We ran DFT-r2SCAN on orthorhombic ZnGeAsP (I2<sub>1</sub>2<sub>1</sub>2<sub>1</sub>) (remark: signs depend on the cell's orientation) and found that its purely electronic Pockels coefficient r63 is -3.81 pm/V, its purely electronic Pockels coefficient r41 is -3.71 pm/V and its purely electronic Pockels coefficient r52 is -3.70 pm/V.

When triclinic Lu<sub>5</sub>Y<sub>11</sub>O<sub>24</sub> (P1) is calculated with DFT-r2SCAN (remark: signs depend on the cell's orientation), the purely electronic Pockels coefficient r31 is -0.02 pm/V, the purely electronic Pockels coefficient r21 is -0.02 pm/V, the purely electronic Pockels coefficient r32 is 0.00 pm/V, the purely electronic Pockels coefficient r62 is -0.02 pm/V, the purely electronic Pockels coefficient r53 is -0.02 pm/V and the purely electronic Pockels coefficient r22 is 0.00 pm/V.

We ran DFT-r2SCAN on orthorhombic Mg<sub>3</sub>MoN<sub>4</sub> (Pmn2<sub>1</sub>) (remark: signs depend on the cell's orientation) and found that its purely electronic Pockels coefficient r13 is -0.80 pm/V, its purely electronic Pockels coefficient r51 is -0.78 pm/V, its purely electronic Pockels coefficient r42 is -0.76 pm/V, its purely electronic Pockels coefficient r23 is -0.82 pm/V and its purely electronic Pockels coefficient r33 is 0.44 pm/V.

When rhombohedral CaBiO<sub>3</sub> (R3) is calculated with DFT-r2SCAN (remark: signs depend on the cell's orientation), the purely electronic Pockels coefficient r33 is 2.16 pm/V, the purely electronic Pockels coefficient r41 is 0.00 pm/V, the purely electronic Pockels coefficient r51 is 0.33 pm/V, the purely electronic Pockels coefficient r13 is 0.26 pm/V, the purely electronic Pockels coefficient r11 is 0.33 pm/V and the purely electronic Pockels coefficient r22 is -2.06 pm/V.

When hexagonal La<sub>3</sub>AuGeS<sub>7</sub> (P6<sub>3</sub>) is calculated with DFT-r2SCAN (remark: signs depend on the cell's orientation), the purely electronic Pockels coefficient r33 is 0.02 pm/V, the purely electronic Pockels coefficient r51 is -0.57 pm/V, the purely electronic Pockels coefficient r13 is -0.56 pm/V and the purely electronic Pockels coefficient r41 is 0.00 pm/V.

We ran DFT-r2SCAN on orthorhombic Lu<sub>3</sub>TaO<sub>7</sub> (C222<sub>1</sub>) (remark: signs depend on the cell's orientation) and found that its purely electronic Pockels coefficient r41 is 0.05 pm/V, its purely electronic Pockels coefficient r63 is 0.05 pm/V and its purely electronic Pockels coefficient r52 is 0.05 pm/V.

When tetragonal ordered ZnSn<sub>0.5</sub>Si<sub>0.5</sub>As<sub>2</sub> (I-4) is calculated with DFT-r2SCAN (remark: signs depend on the cell's orientation), the purely electronic Pockels coefficient r41 is 3.50 pm/V, the purely electronic Pockels coefficient r63 is 3.51 pm/V, the purely electronic Pockels coefficient r51 is 0.66 pm/V and the purely electronic Pockels coefficient r13 is 0.67 pm/V.

When orthorhombic BaGeSe<sub>2</sub> (Pmc2<sub>1</sub>) is calculated with r2SCAN and r2SCAN+rVV10 (remark: signs depend on the cell's orientation), the purely electronic Pockels coefficient r51 is 2.44 pm/V, the purely electronic Pockels coefficient r13 is 1.62 pm/V, the purely electronic Pockels coefficient r33 is -0.13 pm/V, the purely electronic Pockels coefficient r42 is 0.40 pm/V and the purely electronic Pockels coefficient r23 is 0.38 pm/V.